First-principles data

formula & symmetry & theory & result \\
\hline
Fe₃Co₄In & Im-3m & r2SCAN meta-GGA & unit cell volume 197.4 Å³; number of atoms in the cell 16 \\
Sr₅Cu₁₂SnSi₆Se₂₄ & C2 & r2SCANh & unit cell volume 2247 Å³; number of atoms in the cell 96 \\
CoP2 & P21/c & HSE06+D3 & unit cell volume (Z = 4) 146.2 Å³ \\
NaBeSb & P4/nmm & GGA-PBEsol & unit cell volume 126.2 Å³; number of formula units Z 2; volume per atom 21.04 Å³ \\